First-principles data

CsScPo2 (P63/mmc) | r2SCAN+rVV10 shifted to the HSE06 gap | real part of the refractive index at 589 nm with the electric field perpendicular to c: 3.77 | RI at 589 nm (along c): 3.20
WNb2SiGe5 (C2) | r2SCAN | N(E) within ~0.2 eV of EF: 0.302 states/eV per atom | Hill shear modulus: 127.6 GPa | Young's modulus (Voigt–Reuss–Hill average): 306.2 GPa | ν_VRH: 0.200 | polycrystalline longitudinal sound velocity: 6.128 km/s | S-wave velocity of the polycrystalline material: 3.754 km/s
PuYRb2O6 (Fm-3m) | r2SCAN | CBM effective mass: 13.00 m_e
Rh2In2Sn (P4/mbm) | r2SCAN | imaginary dielectric function ε2 (interband only) at 0.5 eV: 27 | imaginary dielectric function ε2 (interband only) at 0.75 eV: 24 | imaginary dielectric function ε2 (interband only) at 1 eV: 21 | imaginary dielectric function ε2 (interband only) at 1.25 eV: 25 | imaginary dielectric function ε2 (interband only) at 1.5 eV: 24 | imaginary dielectric function ε2 (interband only) at 2 eV: 18
BaNi(PO4)2 (C2/m) | GW (G₀W₀@r2SCAN) | calculated lowest direct bandgap: 2.55 eV | Z(VBM): 0.68 | Z_CBM: 0.67 | calculated band gap in the presence of spin-orbit coupling: 2.09 eV | calculated minimum direct band gap with spin-orbit coupling: 2.55 eV
La2CaAs3 (P-3m1) | r2SCAN+rVV10 | distance between the nearest lanthanum and arsenic atoms: 3.02 Å | distance between the nearest calcium and arsenic atoms: 3.05 Å
InHgLiBr4 (C2/m) | r2SCAN+rVV10 | formation enthalpy: -0.9 eV/atom
BaAg2GeSeS3 (P1) | r2SCAN+rVV10 and r2SCAN (remark: signs depend on the cell's orientation) | piezoelectric coefficient d31: 4.1 pC/N | piezoelectric coefficient d32: -2.0 pC/N | piezoelectric coefficient d33: -1.7 pC/N | piezoelectric coefficient d34: 0.0 pC/N | piezoelectric coefficient d35: 3.9 pC/N | piezoelectric coefficient d36: 5.0 pC/N
WSb2O6 (Pmn21) | r2SCAN | formation enthalpy: -1.8 eV/atom
SrFe2S4O12 (P2/m) | r2SCAN+U | maximum phonon frequency: 1079 1/cm | DOS-weighted average phonon frequency ωav: 421 1/cm | Debye temperature from the first moment of the phonon density of states: 808 K | largest phonon band gap: 115 1/cm | ZPE: 78.3 meV per atom | heat capacity per unit mass at constant volume and 298 K: 0.645 kJ/(kg K)
AlMo2NbC2 (P63/mmc) | PBEsol (remark: without LO-TO splitting) | highest optical phonon frequency at Γ: 699 1/cm
RbKGeS3 (C2/m) | r2SCAN+rVV10 | average volume of rubidium atoms by Bader partitioning: 28.9 Å^3 | average volume of potassium atoms by Bader partitioning: 21.6 Å^3 | average volume of germanium atoms by Bader partitioning: 13.2 Å^3 | average volume of sulfur atoms by Bader partitioning: 36.0 Å^3
Ca3BN3 (P4/mmm), Vac_N, site 1c at 0.5 0.5 0 | r2SCAN with HSE06 band edges (remark: further charges may be stable) | number of unpaired electrons (q = +2): 1 | number of unpaired electrons (q = +1): 0.00
Na6ZnS4 (P63mc) | r2SCAN | square root of the c-axis mean-square displacement (MSD) of Na at 298 K: 0.151 Å | 298 K rms displacement ⟨u_⊥c²⟩^(1/2) of sodium atoms: 0.144 Å | square root of the c-axis mean-square displacement (MSD) of Zn at 298 K: 0.116 Å | 298 K rms displacement ⟨u_⊥c²⟩^(1/2) of zinc atoms: 0.108 Å | square root of the c-axis mean-square displacement (MSD) of S at 298 K: 0.121 Å | 298 K rms displacement ⟨u_⊥c²⟩^(1/2) of sulfur atoms: 0.116 Å
PtPdNb (Cmcm) | r2SCAN | N(EF): 0.47 per eV per atom
a-La20Sc20O60 | r2SCAN+rVV10 (remark: a learned potential made the glass) | material density: 5.29 g/cc
Ni2MgTeO6 (P21/c) | r2SCAN+U | separation of the two highest valence bands in the VBM spin channel: 0.00 eV
Ga2Ca3N4 (C2/c), p-type carriers | r2SCAN + SOC | S (900 K, doping 1e+18 cm⁻³): 680 μV/K | S (900 K, doping 1e+19 cm⁻³): 482 μV/K | S (900 K, doping 1e+20 cm⁻³): 292 μV/K | S (900 K, doping 1e+21 cm⁻³): 144 μV/K
SnPt5P (P4/mmm) | PBEsol + SOC | superconducting pairing gap: 0.045 meV | London penetration length: 62 nm | superconducting coherence length: 1600 nm | γ (with electron-phonon mass enhancement): 8.4 mJ/(K² mol of formula units) | density of states at the Fermi level for both spins: 0.35 per eV per atom | Drude plasma frequency: 3.8 eV
CdCu2GeS2Se2 (C2) | TASK | hole eff. mass (directional harmonic avg.): 0.419 m_e
ScYOSe2 (P4/nmm) | HSE06 | D_calc: 4.961 g/cc | avg. NN distance rNN: 2.426 Å | length of lattice vector a: 3.862 Å | lattice parameter c: 13.81 Å | avg. NN distance at the Sc site (6 neighbors): 2.734 Å
GaCaLiF6 (P-31c) | HSE06 | calculated lowest direct bandgap: 9.21 eV | calculated band gap in the presence of spin-orbit coupling: 9.16 eV
A15 IrV3, +1.5% shear strain between [110] and [001] | PET-MAD-S 1.6 (machine-learned potential) | strain-induced change in total energy: 1.105 meV per atom | shear stress τ: 1.770 GPa
Pm2Ni3OsGe4 (P-4m2), neutral Ni vacancy, site 2g at 0 0.5 0.62, Ni-rich | r2SCAN | formation energy: 1.3 eV
KCuHfS3 (Cmcm) | r2SCAN | K 3p electron count per atom (filled states): 6.0 | band center ε_3p − E_VBM of occupied K states: -14.12 eV | Cu 3d electron count per atom (filled states): 9.7 | band center ε_3d − E_VBM of occupied Cu states: -2.44 eV | Hf 5d electron count per atom (filled states): 2.7 | S 3p electron count per atom (filled states): 4.8
Gd5Si4 (Pnma) | r2SCAN | unscreened plasma energy of the conduction electrons: 1.37 eV | lowest bare plasma energy over all polarisations: 1.10 eV | lowest volume plasmon energy Ep: 14.32 eV | solar absorptance αs (opaque): 55 % | visible transmittance T_vis at a film thickness of 10 nm: 27 % | width of the hyperbolic frequency range: 0.00 eV
Ca4Se3S (P4/mmm), at 300 K | r2SCAN+rVV10 | median mean free path of heat-carrying phonons: 36 nm | median group velocity of heat-carrying phonons: 2.7 km/s | median relaxation time of heat-carrying phonons: 14 ps
AgPtLa2 (P21/m) | r2SCAN | EFG Vzz (Ag): 7.36 ×10²¹ V/m² | EFG asymmetry parameter η at the Ag site: 0.70
Hg4Sr2Ba (Immm), -3% biaxial strain in the (001) plane | HSE06 | calculated energy band gap: 0.0 eV
TiZnTeO6 (P-31c) | r2SCAN | bulk modulus: 145 GPa
BaAu2SnSe3S (P1) | r2SCAN + SOC (remark: The undoped crystal's own electrons and holes change the coefficient by 10 μV/K or more up to 10¹⁸ per cm³ at 900 K, and the second set's often at heavier doping and lower temperature too. Those values hang on the gap, and on giving electrons and holes the same relaxation time. r2SCAN usually makes a gap too narrow. HSE06 gives these bands a gap of 1.29 eV) | intrinsic S at T = 600 K (DOS scattering model): -53 μV/K | intrinsic S at T = 900 K (DOS scattering model): 168 μV/K
GaLa2N3 (C2/c), H_i, in the growth that favours it most | r2SCAN with HSE06 band edges (remark: further charges may be stable) | ΔHf (EF = E_VBM + Eg/2): 0.59 eV